According to time-dependent r²SCAN, hexagonal Os5PtB4 (P-6m2) has an energy loss at the strongest EEL peak by time-dependent density functional theory of 29.7 eV.